| compound | space group | case | method | result |
|---|---|---|---|---|
| AlCu<sub>6</sub> | No. 148 | - | r2SCAN | ρλ along the worst axis 7.96 ×10⁻¹⁶ Ω m² |
| Pb<sub>2</sub>MgLi<sub>6</sub> | No. 164 | - | r2SCAN | Pb-6s N(E<sub>F</sub>) per eV per Pb atom 0.021; Pb-6p N(E<sub>F</sub>) per eV per Pb atom 0.39 |
| LaRh2Bi2 | P21/m | - | r2SCAN | ε<sub>1</sub> at 633 nm 0.48; imaginary relative permittivity (2nk) at 633 nm 14 |
| poitevinite (CuSO<sub>4</sub>·H<sub>2</sub>O) | - | - | r2SCAN+U+rVV10 | electric field gradient V<sub>zz</sub> at S -1.94 ×10²¹ V/m²; EFG asymmetry parameter η at the S site 0.77; absolute value of the nuclear quadrupole coupling constant of sulfur 3.26 MHz; S NQR frequency ν<sub>NQR</sub> (highest line) 1.78 MHz |
| AlIn<sub>2</sub>ScN<sub>4</sub> | No. 38 | at a pressure of 12 GPa | r2SCAN | V/N 13.0 A^3/atom |
| Hf3O3N2 | Cmcm | (100) surface | r2SCAN | surface energy 1.34 J/m^2 |
| Y2PdCuAl4 | Amm2 | (100) surface, ending in half a plane of YCu over Al | r2SCAN | isotropic surface stress f (tensile positive) 1.5 N/m |
| GaZn<sub>3</sub>Mn<sub>4</sub>Si<sub>4</sub> | No. 38 | - | PET-OMat-S (machine-learned potential) | VRH shear modulus G 59.22 GPa; Young's modulus (Voigt–Reuss–Hill average) 151.4 GPa; polycrystalline Poisson's ratio ν (Hill average) 0.278; longitudinal acoustic velocity (polycrystalline average) 5.731 km/s; v<sub>t</sub> (polycrystal) 3.178 km/s; elastic Debye temperature θ<sub>D</sub> 436.1 K |
| TiMo2Si2C5 | R3m | - | HSE06 | computed energy gap 0.00 eV |
| Zn<sub>4</sub>PdNi<sub>2</sub> | No. 139 | - | r2SCAN | DOS at E<sub>F</sub> 0.35 per eV per atom |
| marcasite-type ruthenium ditelluride(010) slab | No. 58 | terminated by Te over Ru | r2SCAN | workfunction 4.68 eV |
| HfEr<sub>2</sub>S<sub>5</sub> | No. 62 | - | r2SCAN+rVV10 | bulk modulus B 99 GPa |
| BaSrF4 | I41/amd | electrons | HSE06 with spin–orbit coupling | Seebeck coefficient (1e+18 cm⁻³ doping, 600 K) -496 uV/K; Seebeck coefficient (1e+19 cm⁻³ doping, 600 K) -300 uV/K; Seebeck coefficient (1e+20 cm⁻³ doping, 600 K) -126 uV/K |
| Pb<sub>5</sub>Se<sub>4</sub>Te | No. 164 | - | MVS | m<sub>e</sub>* 0.71 m₀ |
| BaAg2HfF8 | P2/m | - | r2SCAN | F 2p electron count per atom (filled states) 5.7; occupied F 2p band centre relative to the VBM -4.13 eV |
| NpCl<sub>6</sub> | No. 148 | 237Np Mössbauer parameters | r2SCAN+rVV10 | neptunium isomer shift referenced to NpAl<sub>2</sub> -44 mm/s |